- hexagonal B2Ni3Sm in P6/mmm, hexagonal: MACE-MPA-0 (machine-learned potential) (remark: doubtful: it relaxed to a cell whose proportions differ from the given one's by over 8%) volume of the conventional unit cell (Z = 1) 68.97 Å³
- sodium sulfate-V: LDA volume of the conventional unit cell (56 atoms) 667.7 Å³, volume per atom 11.92 Å³
- hexagonal Be2Os in P6_3/mmc, hexagonal: PBEsol volume of the conventional unit cell 114.1 Å³, number of formula units Z 4
- tetragonal AgBeNaSe4Si in I-4, tetragonal: PET-OMat-S (machine-learned potential) volume of the conventional unit cell 377.2 Å³, number of atoms in the cell 16, volume per atom 23.58 Å³
- rhombohedral HgSeTeZn in R3m, rhombohedral: Stillinger-Weber (force field) volume of the conventional unit cell (hexagonal axes) 332.3 Å³, number of atoms in the cell 12, volume per atom 27.69 Å³
- SrPt5 in P6/mmm: HSEsol volume of the conventional unit cell (6 atoms) 108.5 Å³, volume per atom 18.09 Å³
- tetragonal CuMn3Pt12 in P4/mmm, tetragonal: r²SCAN+rVV10 volume of the conventional unit cell 233.9 Å³, number of formula units Z 1
- orthorhombic AsAuCs2 in Cmcm, orthorhombic: AM05 volume of the conventional unit cell (16 atoms) 587.7 Å³
- B2 AgMg in Pm-3m, cubic: PET-OMAD-S (machine-learned potential) volume of the conventional unit cell (2 atoms) 35.30 Å³
- monoclinic AgPdSr2 in P2_1/m, monoclinic: PBEsol volume of the conventional unit cell (8 atoms) 224.5 Å³, volume per atom 28.06 Å³
- orthorhombic AsHfI in Pmmn, orthorhombic: HSE06+D3 volume of the conventional unit cell (Z = 2) 165.7 Å³, volume per atom 27.61 Å³
- Lu2CCl2 in R-3m: r²SCAN+rVV10 volume of the conventional unit cell (hexagonal axes) 300.3 Å³, number of atoms in the cell 15
- orthorhombic AlGaNSb in Pmm2, orthorhombic: PBEsol volume of the conventional unit cell (Z = 1) 73.16 Å³, volume per atom 18.29 Å³
- monoclinic CdHgS2Te8Zn8 in Cm, monoclinic: PBEsol volume of the conventional unit cell 1094 Å³, number of formula units Z 2
- rhombohedral GeSe in R3m: r²SCAN+rVV10 volume of the conventional unit cell (hexagonal axes, Z = 3) 137.8 Å³
- trigonal Co2Ge2HfZn in P-3m1, trigonal: vdW-DF2 volume of the conventional unit cell (Z = 1) 92.79 Å³
- Cs2PtSn3 in P-62m: r²SCAN+rVV10 volume of the conventional unit cell 234.8 Å³, number of formula units Z 1
- monoclinic CoTa in P2_1/m, monoclinic: r²SCAN volume of the conventional unit cell 56.29 Å³, number of formula units Z 2, volume per atom 14.07 Å³
- ZnTi3N2 in P63/mmc: r²SCAN volume of the conventional unit cell 142.3 Å³, number of atoms in the cell 12
- tetragonal GeO4Po in I4_1/amd, tetragonal: r²SCAN volume of the conventional unit cell (Z = 4) 319.4 Å³
- hexagonal gallium(II) sulfide in P6_3mc, hexagonal: PBE+D3(BJ) volume of the conventional unit cell (16 atoms) 344.3 Å³
- SrIr2 in Fd-3m: PET-OMAD-S (machine-learned potential) volume of the conventional unit cell (Z = 8) 445.6 Å³
- orthorhombic Cs2Pd3S4 in Fmmm, orthorhombic: HSE06 volume of the conventional unit cell (Z = 4) 992.2 Å³
- Al2B in P-3m1: HISS volume of the conventional unit cell (6 atoms) 75.31 Å³
- tetragonal HgP4Sn2Zn in I-4, tetragonal: HSEsol volume of the conventional unit cell 373.8 Å³, number of formula units Z 2, volume per atom 23.36 Å³
- monoclinic O2SSeTe2 in Pm, monoclinic: MACE-MPA-0+D3(BJ) (machine-learned potential) volume of the conventional unit cell 123.1 Å³, number of formula units Z 1
- tetragonal iron(II) fluoride in P4_2/mnm, tetragonal: PBEsol (remark: not the ground state) volume of the conventional unit cell (6 atoms) 70.38 Å³
- B2 CoFe in Pm-3m: LDA volume of the conventional unit cell (Z = 1) 21.27 Å³, volume per atom 10.64 Å³
- tetragonal yttrium niobate: MACE-MPA-0 (machine-learned potential) volume of the conventional unit cell 311.2 Å³, number of atoms in the cell 24, volume per atom 12.97 Å³
- tetragonal Fe2MnNi7Pd2 in P4mm, tetragonal: PET-OMat-S (machine-learned potential) volume of the conventional unit cell (12 atoms) 143.7 Å³
- hexagonal AlSi2Y6 in P-62m, hexagonal: r²SCAN volume of the conventional unit cell (Z = 1) 236.9 Å³, volume per atom 26.32 Å³
- monoclinic CaF6Pd2 in C2/c, monoclinic: r²SCAN volume of the conventional unit cell 548.3 Å³, number of atoms in the cell 36